Computed values

Fe-Pt-Ag compound FePt₆Ag (space group #123) / DFT-PBEsol / formation energy: -0.09 eV per atom
Ca-La-Y compound CaLa₂Y (space group #166) / DFT-r2SCAN / density: 4.45 g/cm³ / cohesive energy: 3.48 eV/atom / states at Fermi level: 1.034 per eV per atom
ThCr2Si2-type PrCo₂Si₂ / DFT-r2SCAN / net moment without 4f moments: 0.00 μB per formula unit
Si(001)/TaSi₂(10-10) heterointerface with B atoms occupying Si sites, areal density 1.12 × 10¹⁴ cm⁻² / DFT-HSE06 (remark: a nearly equal site gives another shift; this method puts another site lower; an idealized interface; the same calculation in r2SCAN failed its lab check) / electron barrier: 0.84 eV / hole barrier: 0.31 eV
lanthanum yttrium copper arsenide (LaYCu₂As₄) (space group #99) / DFT-r2SCAN / states at the Fermi level per eV per atom of its element (La 5d): 0.15 / states at the Fermi level per eV per atom of its element (La 4f): 0.057 / states at the Fermi level per eV per atom of its element (Y 4d): 0.14 / states at the Fermi level per eV per atom of its element (Cu 3d): 0.11 / states at the Fermi level per eV per atom of its element (As 4s): 0.021 / states at the Fermi level per eV per atom of its element (As 4p): 0.25
indium tin selenide (In₂SnSe₄) (space group #12) / r2SCAN+rVV10 / states at Fermi level with spin-orbit coupling: 0.04 per eV per atom
Li3ErY2Te6 (space group C2/m) / r2SCAN+rVV10 / electron effective mass: 0.41 electron masses
ordered Hg₀.₅Zn₀.₅Te (space group #115), Te on the Hg site (Te_Hg) / r2SCAN+rVV10 with HSE06 band edges / transition level above valence band (+2/+1): 0.05 eV / transition level below conduction band (+2/+1): 0.92 eV / transition level above valence band (+1/0): 0.26 eV / transition level below conduction band (+1/0): 0.71 eV
manganese aluminum germanide (MnAlGe) (space group #62), (013) face, top layer MnAlGe, then MnAlGe / DFT-r2SCAN / work function: 4.32 eV
Cd₅ZnSSe₅ (space group #156) / Stillinger-Weber (force field) / volume: 26.2 Å³ per atom
cesium cerium chromium selenide (Cs₂Ce₂CrSe₆) (space group #12) / r2SCAN+rVV10 / formation energy: -1.60 eV per atom
Sb₂OSe₂ (space group #12) / r2SCAN with spin–orbit coupling (remark: The undoped crystal's own electrons and holes change the coefficient by 10 μV/K or more up to 10¹⁹ per cm³ at 900 K, and the second set's often at heavier doping and lower temperature too. Those values, of which some even have their sign reversed, hang on the gap, and on giving electrons and holes the same relaxation time. r2SCAN usually makes a gap too narrow. HSE06 gives these bands a gap of 1.35 eV) / undoped Seebeck coefficient (best conducting, 600 K): -924 μV/K / undoped Seebeck coefficient (best conducting, 900 K): -641 μV/K / undoped Seebeck coefficient (second, 600 K): 389 μV/K / undoped Seebeck coefficient (second, 900 K): 141 μV/K / undoped Seebeck coefficient (third, 600 K): 856 μV/K / undoped Seebeck coefficient (third, 900 K): 649 μV/K
cesium neodymium telluride (CsNdTe₂) (space group #166) / r2SCAN+rVV10 / band centre from the valence band top (filled shells, Te 5p): -1.45 eV
zirconium indium nitride (Zr₂In₂N) (space group #166) / PET-MAD-S 1.6 (machine-learned potential) / lowest optical phonon at the zone centre (negative if imaginary): 55.85 cm⁻¹
zirconium silicide (Zr₈Si) (space group #139) / DFT-r2SCAN / states at the Fermi level per eV per atom of its element (Zr 4d): 0.87 / states at the Fermi level per eV per atom of its element (Si 3p): 0.13
Mg₂ZnSeTe₂ (space group #119) / DFT-PBEsol / lowest optical phonon at the zone centre (negative if imaginary): 48.79 cm⁻¹ / mean electronic relative permittivity: 6.373 / long-wavelength refractive index (mean over directions): 2.524